Simulation summary

Pd2B contact to InGaAs2 (110) by r²SCAN → interfacial energy per unit area (γ_int) 0.58 J/m^2
PtGa2 contact to SiGe (001) by r²SCAN → interfacial energy per unit area (γ_int) 0.69 J/m^2
V2H contact to InGaAs2 (001) by r²SCAN → interfacial energy per unit area (γ_int) 0.76 J/m^2
Rh2Si contact to GaAs (110) by r²SCAN → interfacial energy per unit area (γ_int) 0.717 J/m^2
YTe contact to H-terminated diamond (110) by r²SCAN → interfacial energy per unit area (γ_int) -0.81 J/m^2
Nb3In contact to c-BN (110) by r²SCAN → interfacial energy per unit area (γ_int) 3.37 J/m^2
PtSi contact to Si (111), with Au segregated at the interface by r²SCAN → interfacial energy per unit area (γ_int) 0.78 J/m^2
Ta2Si contact to Si (111), with Pt segregated at the interface by r²SCAN → interfacial energy per unit area (γ_int) 0.78 J/m^2
Ti5Si3 contact to Ga2AsP (001) by r²SCAN → interfacial energy per unit area (γ_int) 0.367 J/m^2
Zr5Ge3 contact to Si (111) by r²SCAN → interfacial energy per unit area (γ_int) 0.30 J/m^2
ScNi2 contact to Si (001) by r²SCAN → interfacial energy per unit area (γ_int) 0.09 J/m^2
TaSi2 contact to Si (001), with Zr segregated at the interface by r²SCAN → interfacial energy per unit area (γ_int) 1.20 J/m^2